Calculations on RbNaTeF6 (P312) with r2SCAN meta-GGA yield a theoretical bandgap energy of 4.4 eV.

Experiment gives La2Hf2O7 (amorphous) an optical gap of 5.18 eV (film, indirect, as-grown, transmittance Tauc plot). With r2SCAN+D3(BJ)-ATM, we obtain for La2Hf2O7 (C2/m) a theoretical bandgap energy of 4.6 eV.

Calculations on ScTeI (P3m1) with HSE06+D3(BJ) yield a theoretical bandgap energy of 2.1 eV.

With HSE06 hybrid DFT, we obtain for BaGdCuTe3 (Cmcm) a theoretical bandgap energy of 1.1 eV.